Calculated properties

compound; symmetry; method; remark; net moment per formula unit [μB]
B2 CoAl; Pm3̄m; GGA-PBE; -; 0.00
ZrTiTa4O8N4; P-1; r2SCANh; -; 0.00
CeU₄O₁₀; I4/mmm; r2SCAN+U; -; 8.00
In₉Pb₂Bi₉; R3m; r²SCAN; -; 0.00
HfRh; Pm-3m; r2SCAN+rVV10; -; 0.00
Fe₃PtPd₂Ni₂; Amm2; EV93; another spin order may be lower; 10.97
Ta41Sb8Se8; C2; r²SCAN; -; 0.00
HgMnCl₆; C2/m; rev-vdW-DF2; another spin order may be lower; 3.00
HgZnSi₂As₃P; P1; r2SCANh; -; 0.00
Ca₄N₂Se; Fd3̄m; r2SCAN+rVV10; -; 0.00
PdCl₅; P1̄; r2SCAN+rVV10; -; 0.00
RbSr2BiO5; P21/c; r2SCAN+rVV10; -; 0.00
Co3CuNi4; Cm; GGA-PBEsol; another spin order may be lower; 7.35
LiNb₂O₄; Pnnm; r²SCAN; -; 0.2
Fe₂TiGa; Fm3̄m; OFR2; -; 0.87
Ca₄InBr₂Cl; I4/mmm; r2SCAN+rVV10; -; 0.00